Computed values

We ran r2SCAN+rVV10 shifted to the HSE06 gap on triclinic C18H34N4O10U in P-1 and found that its refractive index at 589 nm (at 27° from a) is 1.60, its refractive index at 589 nm (at 45° from c) is 1.65 and its refractive index at 589 nm (at 43° from b) is 1.72. When orthorhombic SrAmO4 in Pbcm is calculated with r2SCAN shifted to the HSE06 gap, the refractive index at 589 nm (along a) is 2.45, the refractive index at 589 nm (along b) is 2.72 and the refractive index at 589 nm (along c) is 3.07.